{"formula": "WMo₂Re", "sg": "P4/mmm", "xc": "PBEsol+DMFT", "largest long-lived d-shell local moment in the paramagnetic state [μB]": 0.067, "max. instantaneous d moment [μB]": 1.722, "ratio of the quasiparticle effective mass to the band mass": 1.054}
{"formula": "DyAgSn", "sg": "P6₃mc", "xc": "PBEsol", "mass density [g/cc]": 9.45, "electronic density of states at the Fermi level N(EF) [per eV per atom]": 0.15}
{"formula": "ordered BaSrSi₀.₅Ge₀.₅", "sg": "P-4m2", "xc": "AK13", "remark": "doubtful", "directional harmonic mean hole mass ⟨1/mh*⟩⁻¹ [mₑ]": 0.943}
{"formula": "Fr2HgF4", "sg": "I4/mmm", "xc": "r2SCAN", "elastic stiffness constant C11 [GPa]": 52.2, "elastic stiffness constant C12 [GPa]": 16.2, "elastic stiffness constant C13 [GPa]": 24.0, "elastic stiffness constant C33 [GPa]": 57.4, "elastic stiffness constant C44 [GPa]": 6.7, "elastic stiffness constant C66 [GPa]": 11.0}
{"formula": "Li₂GeMoN₄", "sg": "I-4", "case": "+2% biaxial strain parallel to (001)", "xc": "r2SCAN", "lowest optical-branch frequency at the BZ center (negative for an imaginary mode) [cm⁻¹]": 246.4}
{"formula": "Ca3HfZr2N6", "sg": "C2/m", "xc": "HSE06", "computed electronic band gap [eV]": 1.4}
{"formula": "Ca₈Mg₅Fe₂Si₁₆O₄₈", "sg": "C2", "xc": "HSE06", "magnitude of the largest Fe magnetic moment within atomic spheres [μB]": 4.06}
{"formula": "C₁₄H₁₈Br₂I₂N₂", "sg": "P-1", "xc": "r2SCAN+rVV10", "electric field gradient Vzz at N [×10²¹ V/m²]": -2.77, "EFG asymmetry parameter η at the N site": 0.70, "absolute value of the nuclear quadrupole coupling constant of nitrogen [MHz]": 1.37, "highest-frequency N NQR line [MHz]": 1.26, "electric field gradient Vzz at Br [×10²¹ V/m²]": 48.0, "EFG asymmetry parameter η at the Br site": 0.05}